## CaTi2N3 (P-3m1), (10-12) surface
r2SCAN meta-GGA results
remark: on (10−12), C next to Ca, H to N
r2SCAN energy of CH4 fragments coadsorbed on neighboring sites: 0.28 eV